Crystal & Space group & Theory & Result \\
\hline
Sc2Sb2SeTe5 & Cm & LDA & unit cell volume 536.3 Å³; number of formula units Z 2 \\
InAlN2 & Pna21 & r2SCAN+rVV10 & volume of the unit cell 202.4 Å³; number of formula units Z 4 \\
germanium tetrahydride & #44 & r2SCAN+rVV10 & cell volume (10 atoms) 112.3 Å³; volume per atom 11.23 Å³ \\
TiV2Mo5 & #139 & r2SCAN & volume of the unit cell (Z = 2) 238.9 Å³; volume per atom 14.93 Å³ \\
α-NaFeO2-type SrHfN2 & - & r2SCAN & unit cell volume (hexagonal axes, Z = 3) 171.2 Å³ \\
Hf3NiAl2N & #227 & r2SCAN & volume of the unit cell (Z = 16) 1674 Å³ \\
LaMgCu2Zn & I-4m2 & r2SCAN & volume of the unit cell (10 atoms) 193.4 Å³ \\
NaAlSn2O6 & #146 & HSE06 & volume of the unit cell (hexagonal axes, Z = 3) 334.9 Å³ \\
Bi24Cu7FeO48 & #5 & r2SCAN+U & volume of the unit cell 2450 Å³; number of formula units Z 2 \\
UCo2Ge2 & #139 & PBEsol & volume of the unit cell 151.2 Å³; number of atoms in the cell 10; volume per atom 15.12 Å³ \\
CeSH & #194 & HSE06 & unit-cell volume (6 atoms) 103.4 Å³; volume per atom 17.23 Å³ \\
CeCdV2O8 & I-4m2 & r2SCAN & unit cell volume (Z = 2) 324.0 Å³ \\
BaMgPt2In & #22 & LDA & volume of the conventional unit cell (20 atoms) 444.0 Å³; volume per atom 22.20 Å³ \\
YNiAl2 & Cmcm & HSE06 & unit cell volume 283.1 Å³; number of formula units Z 4 \\
Co7IrPd24 & #221 & r2SCAN & cell volume 458.6 Å³; number of formula units Z 1 \\
elemental selenium & #15 & rev-vdW-DF2 & unit-cell volume 223.3 Å³; number of atoms in the cell 8; volume per atom 27.91 Å³ \\
Ca2PtO4 & Pbam & HSE06 & unit cell volume (Z = 2) 174.9 Å³ \\
Ta2WCo9 & #160 & PET-OMat-S (machine-learned potential) & conventional cell volume (hexagonal axes, Z = 3) 426.4 Å³ \\
Cu3Ni & #221 & EAM (force field) & unit cell volume 46.44 Å³; number of formula units Z 1 \\
zinc-blende carborundum & - & LDA & unit cell volume (8 atoms) 80.59 Å³; volume per atom 10.07 Å³ \\
La2CoO2Se2 & P42/nmc & r2SCAN & unit cell volume (Z = 2) 285.3 Å³ \\
YGaIn4N6 & #164 & PET-OMAD-S+D3(BJ) (machine-learned potential) & unit cell volume 144.8 Å³; number of atoms in the cell 12; volume per atom 12.07 Å³ \\
B3 aluminium phosphide & - & LAK & unit cell volume (8 atoms) 166.2 Å³; volume per atom 20.77 Å³ \\
Au2NiSn & #123 & MS-B86bl & unit cell volume 65.82 Å³; number of atoms in the cell 4; volume per atom 16.46 Å³ \\